monoclinic ScMg3Zr2 (space group C2/m, #12) / r²SCAN / energy above hull 59 meV/atom / cohesive energy 3.41 eV/atom / states at Fermi level 0.90 per eV per atom / unenhanced Sommerfeld coefficient 12.72 mJ/(mol K²) / density 3.62 g/cm³
rhombohedral Rb6HgF12 (space group R-3, #148) / r²SCAN / energy above hull 64 meV/atom / cohesive energy 2.95 eV/atom / states at Fermi level 0.58 per eV per atom / unenhanced Sommerfeld coefficient 26.2 mJ/(mol K²) / density 3.70 g/cm³ / formation energy with spin-orbit coupling -2.140 eV/atom